Ir7Ni2 (space group P-31m) was studied in r2SCAN+rVV10, where its unit cell volume equals 120.7 Å³, its number of formula units Z equals 1 and its volume per atom equals 13.41 Å³.

CaAuBi (space group P4/nmm) was studied in r²SCAN, where its cell volume (Z = 2) equals 163.8 Å³.

Within rSCAN, MgZnW2O8 (space group P2) is found to have a unit cell volume of 130.6 Å³ and a number of atoms in the cell of 12.

Within r²SCAN, Pb2ZrF8 (space group Pnma) is found to have a cell volume V (44 atoms) of 609.8 Å³ and a volume per atom of 13.86 Å³.